When Cu6MnTaS8 in P-4m2 is calculated with DFT-r2SCAN, the energy separation to the next valence band of the same spin is 0.00 eV.
When CdMnSe2 in P3m1 is calculated with r2SCAN+rVV10, the energy separation to the next valence band of the same spin is 0.02 eV.
When K6MnS4 in P6_3mc is calculated with r2SCAN+rVV10, the energy separation to the next valence band of the same spin is 0.00 eV.
When C16H32CoN2O16P4 in P-1 is calculated with r2SCAN+rVV10, the energy separation to the next valence band of the same spin is 0.06 eV and the depth of the opposite-spin valence-band top below the VBM is 1.04 eV.
We ran DFT-r2SCAN on Be2Cm2GeO7 in P-42_1m and found that its energy separation to the next valence band of the same spin is 0.04 eV.
We ran DFT-r2SCAN on Ca2Rh3O8 in C2/m and found that its energy separation to the next valence band of the same spin is 0.01 eV.
We ran r2SCAN+rVV10 on C22H16CuN10O6 in P-1 and found that its energy separation to the next valence band of the same spin is 0.14 eV and its depth of the opposite-spin valence-band top below the VBM is 0.13 eV.
When SrCr2SnO6 in R3 is calculated with r2SCAN+U, the energy separation to the next valence band of the same spin is 0.11 eV.
When MnGe2Cl6 in C2/m is calculated with r2SCAN+U+rVV10, the energy separation to the next valence band of the same spin is 0.04 eV.
When MnCr2WO8 in Cmmm is calculated with r2SCAN+U, the energy separation to the next valence band of the same spin is 0.15 eV.
When Rb2CuHgCl6 in I4/mmm is calculated with r2SCAN+rVV10, the energy separation to the next valence band of the same spin is 0.53 eV.
We ran r2SCAN+rVV10 on CsCoRhSe3 in P2_1/m and found that its energy separation to the next valence band of the same spin is 0.12 eV.
When Tl3La2NpTe6 in C2/m is calculated with r2SCAN+rVV10, the energy separation to the next valence band of the same spin is 0.21 eV.
We ran r2SCAN+rVV10 on Cs2TcBr4Cl2 in C2/m and found that its energy separation to the next valence band of the same spin is 0.01 eV.
We ran r2SCAN+U on CmV(PO4)2 in C2 and found that its energy separation to the next valence band of the same spin is 0.30 eV.
When KFeF4 in Pnma is calculated with r2SCAN+U, the energy separation to the next valence band of the same spin is 0.00 eV.
We ran DFT-r2SCAN on Ba3Cu2Al2F16 in P2_1 and found that its energy separation to the next valence band of the same spin is 0.00 eV and its depth of the opposite-spin valence-band top below the VBM is 0.10 eV.
When Cs2PbMnF6 in Fm-3m is calculated with r2SCAN+U, the energy separation to the next valence band of the same spin is 0.13 eV.
When Tl3UGe2Se6 in C2/m is calculated with r2SCAN+rVV10, the energy separation to the next valence band of the same spin is 0.02 eV.
When NaMnInCl6 in P4_2nm is calculated with r2SCAN+U+rVV10, the energy separation to the next valence band of the same spin is 0.00 eV.
When YFeO3 in R-3c is calculated with r2SCAN+U, the energy separation to the next valence band of the same spin is 0.21 eV.
When K4PtO4 in C2/m is calculated with DFT-r2SCAN, the energy separation to the next valence band of the same spin is 0.22 eV.
When Cu2FeOCl2 in Cmc2_1 is calculated with r2SCAN+U, the energy separation to the next valence band of the same spin is 0.09 eV.
When RbPuO3 in Pm-3m is calculated with DFT-r2SCAN, the energy separation to the next valence band of the same spin is 0.32 eV.
We ran DFT-r2SCAN on Ca2AgWO6 in P2_1/c and found that its energy separation to the next valence band of the same spin is 0.00 eV.
When Na3AmI6 in C2 is calculated with r2SCAN+rVV10, the energy separation to the next valence band of the same spin is 0.00 eV.
We ran r2SCAN+U on Ba2FeWO6 in R-3m and found that its energy separation to the next valence band of the same spin is 0.00 eV.
When Li2MnGeBr6 in R3 is calculated with r2SCAN+U+rVV10, the energy separation to the next valence band of the same spin is 0.14 eV.
When Ca6NiN5 in P6_3/mcm is calculated with DFT-r2SCAN, the energy separation to the next valence band of the same spin is 0.00 eV.
We ran DFT-r2SCAN on CsKRhF6 in P312 and found that its energy separation to the next valence band of the same spin is 0.00 eV and its depth of the opposite-spin valence-band top below the VBM is 0.34 eV.
When BaOs(PO4)2 in C2/m is calculated with DFT-r2SCAN, the energy separation to the next valence band of the same spin is 0.54 eV.
We ran DFT-r2SCAN on CaMnSe2 in R-3m and found that its energy separation to the next valence band of the same spin is 0.00 eV.